r2SCAN+rVV10 gives La8P3OSe4 in R-3m an energy above the convex hull of 72 meV atom⁻¹, a cohesion energy of 5.84 eV per atom, a density of states at the Fermi level of 0.38 per eV per atom, a bare Sommerfeld coefficient of 14.4 mJ/(mol K²) and a crystallographic density D_x of 6.02 g/cm³.
r²SCAN gives Gd3NiPdAgIn3 in P-6 an energy above the convex hull of 0.0 meV atom⁻¹, a cohesion energy of 4.06 eV per atom, a density of states at the Fermi level of 0.68 per eV per atom, a bare Sommerfeld coefficient of 14.31 mJ/(mol K²) and a crystallographic density D_x of 9.11 g/cm³.
r²SCAN gives Y2CoPtAl4 in Amm2 an energy above the convex hull of 45 meV atom⁻¹, a cohesion energy of 4.90 eV per atom, a density of states at the Fermi level of 0.59 per eV per atom, a bare Sommerfeld coefficient of 11.12 mJ/(mol K²), a crystallographic density D_x of 6.06 g/cm³ and a formation energy E_f calculated with spin–orbit coupling (SOC) of -0.774 eV per atom.
r2SCAN+rVV10 predicts that La5Sb2AsN in P4/mmm has an energy above the convex hull of 103 meV atom⁻¹, a cohesion energy of 5.23 eV per atom, a density of states at the Fermi level of 0.70 per eV per atom, a bare Sommerfeld coefficient of 14.85 mJ/(mol K²), a crystallographic density D_x of 6.35 g/cm³ and a formation energy E_f calculated with spin–orbit coupling (SOC) of -1.385 eV per atom.
r²SCAN gives Nb3Ni2 in I4/mmm an energy above the convex hull of 105 meV atom⁻¹, a cohesion energy of 5.81 eV per atom, a density of states at the Fermi level of 0.85 per eV per atom, a bare Sommerfeld coefficient of 10.05 mJ/(mol K²) and a crystallographic density D_x of 8.71 g/cm³.
r²SCAN predicts that Ba2Mg6ZnGa in R-3m has an energy above the convex hull of 71 meV atom⁻¹, a cohesion energy of 1.98 eV per atom, a density of states at the Fermi level of 0.36 per eV per atom, a bare Sommerfeld coefficient of 8.4 mJ/(mol K²) and a crystallographic density D_x of 3.22 g/cm³.
r2SCAN+rVV10 predicts that Sr3Al2Sb4 in C2/m has an energy above the convex hull of 51 meV atom⁻¹, a cohesion energy of 3.57 eV per atom, a density of states at the Fermi level of 0.03 per eV per atom, a bare Sommerfeld coefficient of 0.72 mJ/(mol K²), a crystallographic density D_x of 4.73 g/cm³ and a formation energy E_f calculated with spin–orbit coupling (SOC) of -0.842 eV per atom.
r²SCAN gives La5Pd2Ge in I4/mcm an energy above the convex hull of 44 meV atom⁻¹, a cohesion energy of 4.64 eV per atom, a density of states at the Fermi level of 0.82 per eV per atom, a bare Sommerfeld coefficient of 15.44 mJ/(mol K²) and a crystallographic density D_x of 7.20 g/cm³.
r2SCAN+rVV10 gives Rb2CrSe3 in Cmcm an energy above the convex hull of 76 meV atom⁻¹, a cohesion energy of 3.29 eV per atom, a density of states at the Fermi level of 0.39 per eV per atom, a bare Sommerfeld coefficient of 5.46 mJ/(mol K²) and a crystallographic density D_x of 4.21 g/cm³.
r²SCAN gives ZrPdPtAu in I-4m2 an energy above the convex hull of 9 meV atom⁻¹, a cohesion energy of 5.56 eV per atom, a density of states at the Fermi level of 0.32 per eV per atom, a bare Sommerfeld coefficient of 2.96 mJ/(mol K²), a crystallographic density D_x of 14.57 g/cm³ and a formation energy E_f calculated with spin–orbit coupling (SOC) of -0.840 eV per atom.
r²SCAN gives La2Ni2Ru in C2/c an energy above the convex hull of 45 meV atom⁻¹, a cohesion energy of 4.92 eV per atom, a density of states at the Fermi level of 0.89 per eV per atom, a bare Sommerfeld coefficient of 10.45 mJ/(mol K²) and a crystallographic density D_x of 8.29 g/cm³.
r²SCAN gives HfTiNiIr in F-43m an energy above the convex hull of 90 meV atom⁻¹, a cohesion energy of 6.37 eV per atom, a density of states at the Fermi level of 0.93 per eV per atom, a bare Sommerfeld coefficient of 8.76 mJ/(mol K²), a crystallographic density D_x of 12.78 g/cm³ and a formation energy E_f calculated with spin–orbit coupling (SOC) of -0.674 eV per atom.